First-principles data

- LaY2RhAl3Si2 in #38: r2SCAN volume per atom 20 Å3/atom
- Ti3CrAl2 in #65: r2SCAN free-carrier plasma frequency 1.53 eV, rms Fermi velocity ⟨v_F²⟩^(1/2) 2.28 ×10⁵ m/s, ρλ 50.9 ×10⁻¹⁶ Ω m², plasma frequency along the direction where it is lowest 1.46 eV, ω_p,max 1.59 eV, figure of merit ρλ along the optimal transport axis 47.4 ×10⁻¹⁶ Ω m²
- FeB (iron monoboride) in #141: r2SCAN average interband ε₂ between 800 and 2500 nm 36
- Cs3Cd2Br7 in I4/mmm: r²SCAN+rVV10 minimum cadmium–bromine bond distance d_min 2.71 Å, minimum cesium–bromine bond distance d_min 3.58 Å
- TlCr2PaO8 in #12: r2SCAN spin splitting between the valence band edges 2.30 eV, width of the fully spin-polarized energy window above the CBM 0.60 eV
- RbHoSeS in #160: r²SCAN+rVV10 shifted to the HSE06 gap (remark: 4f levels left out) photon energy at which the direct absorption coefficient reaches 1 μm⁻¹ 3.67 eV, computed excess of the optical onset over the energy gap 0.82 eV, photon energy at which the direct absorption coefficient reaches 10 μm⁻¹ 3.78 eV, optical absorption coefficient for vertical transitions at a wavelength of 589 nm 0.00 per μm, ideal solar cell efficiency for a 0.5 μm thick absorber with direct absorption only 0.5 %
- Ba2GaTaO6 in #225: r2SCAN average frequency weighted by the Ba partial VDOS 123 cm-1, average frequency weighted by the Ga partial VDOS 208 cm-1, average frequency weighted by the Ta partial VDOS 185 cm-1, average frequency weighted by the O partial VDOS 408 cm-1
- K6NaGeVO8 in #4, temperature: 300: r2SCAN LTC in the direction of easiest heat flow at 300 K from the phonon Boltzmann equation at the r2SCAN level 0.78 W m⁻¹ K⁻¹, average lattice thermal conductivity κ_L at 300 K without isotope scattering (Boltzmann transport equation, r2SCAN) 0.69 W m⁻¹ K⁻¹, 4-phonon to total scattering rate ratio for heat-carrying modes (phonon BTE, r2SCAN, 300 K) 17.5 %, Λ_50 at 300 K (phonon BTE, r2SCAN) 5.7 nm, a-axis lattice thermal conductivity at 300 K (r2SCAN, phonon BTE) 0.62 W m⁻¹ K⁻¹, lattice contribution to the thermal conductivity along b at 300 K (Boltzmann transport, r2SCAN meta-GGA) 0.78 W m⁻¹ K⁻¹
- DyPdSb in P63mc: r2SCAN modulus of rigidity 45.3 GPa, modulus of elasticity 117 GPa, Poisson ratio (ν) 0.29, crystal density 9.68 g/cm³, modulus of hydrostatic compression 92.5 GPa, universal anisotropy index A^U 0.34
- Ba2CaFeO6 in #225: r²SCAN+U (remark: metallic, and in good metals electrons carry most of the heat) bulk/shear modulus ratio 1.91, P-wave velocity V_P 6.02 km/s, S-wave velocity V_S 3.34 km/s, average acoustic velocity 3.72 km/s, Θ_D 460 K, amorphous limit of the lattice thermal conductivity 1.2 W m⁻¹ K⁻¹
- C13H10ClN3OS in P-1: r²SCAN+rVV10 E_hull 263 meV per atom, E_coh per atom 5.09 eV atom⁻¹, crystal density 1.56 g/cm³
- Y3HfSb5 in P63/mcm: r²SCAN+rVV10 reflectivity (450 nm) 50 %, reflectivity (550 nm) 54 %, reflectivity (633 nm) 54 %, reflectivity (650 nm) 54 %
- Sc2Rh3In in #123: r2SCAN imaginary part of the interband dielectric function at 0.5 eV 105, imaginary part of the interband dielectric function at 0.75 eV 63, imaginary part of the interband dielectric function at 1 eV 34, imaginary part of the interband dielectric function at 1.25 eV 23, imaginary part of the interband dielectric function at 1.5 eV 20, imaginary part of the interband dielectric function at 2 eV 13
- BaSrCa2Ag2 in C2/m, 2 + 2 superlattice: r2SCAN crystal density 4.041 g/cm³, average nearest-neighbour interatomic distance 3.213 Å, lattice parameter a 18.25 Å, lattice parameter b 3.950 Å, c 11.87 Å, ∠(a, c) of the conventional cell 90.02 deg
- MnCo2Al4 in #166: r2SCAN Fermi-level DOS projected onto Mn 3d orbitals (per eV per Mn atom) 0.32, Fermi-level DOS projected onto Co 3d orbitals (per eV per Co atom) 0.57, Fermi-level DOS projected onto Al 3p orbitals (per eV per Al atom) 0.15
- K2NiF4-type La2CoO4: HSE06 computed band-gap energy 2.2 eV